formula, space group, theory, result
AgBi2, R-3m, r2SCAN+rVV10, cell volume (hexagonal axes) 239.4 Å³; number of formula units Z 3
RbNaLi4Sb2, R-3m, r2SCAN+rVV10, volume of the conventional unit cell (hexagonal axes) 578.4 Å³; number of atoms in the cell 24
Al3AsSb2, I-4m2, PBEsol, conventional cell volume 323.4 Å³; number of atoms in the cell 12
Sc3PdNi2, P4/mmm, r²SCAN, cell volume 98.05 Å³; number of formula units Z 1; volume per atom 16.34 Å³
ReB2-type ruthenium diboride, P6_3/mmc, LDA, unit cell volume (6 atoms) 51.77 Å³; volume per atom 8.628 Å³
NaTlRuF6, P312, r²SCAN, unit-cell volume (Z = 1) 161.8 Å³
beta-diindium triselenide, R-3m, r2SCAN+D3(BJ), "cell volume V (hexagonal axes, 15 atoms) 381.9 Å³; volume per atom 25.46 Å³"
Ti3Nb2Ru3, Cmmm, PET-OMat-S (machine-learned potential), unit-cell volume (Z = 2) 251.0 Å³
TiMn4Al, F-43m, vdW-DF-cx, volume of the unit cell (Z = 4) 287.0 Å³
SnSi3, R3m, MACE-MPA-0 (machine-learned potential), unit cell volume (hexagonal axes) 287.6 Å³; number of formula units Z 3
LiYS2, P4/mmm, TPSS, conventional cell volume 80.43 Å³; number of atoms in the cell 4
BaSrV2O6, P-6m2, CHGNet 0.3.0 (machine-learned potential), unit-cell volume 141.2 Å³; number of formula units Z 1
Sn3GeO8, I-42m, rigid-ion Morse (force field), cell volume V 269.6 Å³; number of formula units Z 2
NaSbTe2, R3m, r²SCAN, volume of the unit cell (hexagonal axes) 387.7 Å³; number of atoms in the cell 12
In3AlP4, I-42m, PET-OMAD-S (machine-learned potential), cell volume 384.5 Å³; number of formula units Z 2; volume per atom 24.03 Å³
CuInSSe, Pmm2, PBEsol, cell volume V 89.61 Å³; number of formula units Z 1; volume per atom 22.40 Å³
Fe4Te5, P2/c, r²SCAN, volume of the conventional unit cell 520.2 Å³; number of formula units Z 2
Ge2Cd2S3Te, Cm, PET-MAD-S 1.6 (machine-learned potential), unit cell volume 369.1 Å³; number of formula units Z 2
TaMoCSe2, P3m1, rVV10, volume of the unit cell 86.74 Å³; number of formula units Z 1
B2Al5As4Bi3, R3m, r²SCAN, conventional cell volume (hexagonal axes) 999.5 Å³; number of formula units Z 3
Ti4CoPd, P4/mmm, PBEsol, conventional cell volume 87.70 Å³; number of formula units Z 1; volume per atom 14.62 Å³
Ni30OsSi9, C2/m, r²SCAN, unit-cell volume 844.8 Å³; number of atoms in the cell 80
CaMgS2, Cmcm, r²SCAN, unit cell volume 356.6 Å³; number of atoms in the cell 16
PrRh2Zn4, P4_2/mnm, r²SCAN, unit cell volume 235.3 Å³; number of atoms in the cell 14
alpha-antimony tritelluride, -, HSE06+D3(BJ), "unit cell volume (hexagonal axes, 15 atoms) 456.3 Å³"
Ga3NPAs, P3m1, PBE, unit cell volume (Z = 2) 222.8 Å³
W2MoSi6, C222, r²SCAN, volume of the unit cell (18 atoms) 240.2 Å³
L10 CoNi, -, vdW-DF-cx, unit cell volume (Z = 1) 20.96 Å³
Ca4SbBr5, C2/m, r2SCAN+rVV10, unit cell volume (20 atoms) 650.6 Å³; volume per atom 32.53 Å³
Nb3Ta2Mo2, R-3m, PET-OMAD-S (machine-learned potential), cell volume V (hexagonal axes) 353.9 Å³; number of formula units Z 3
W6Mo5Mn, P-1, r²SCAN, volume of the unit cell 187.2 Å³; number of formula units Z 1; volume per atom 15.60 Å³
Mo3Rh2Cu3, P-4m2, PET-OMat-S (machine-learned potential), unit cell volume 111.6 Å³; number of atoms in the cell 8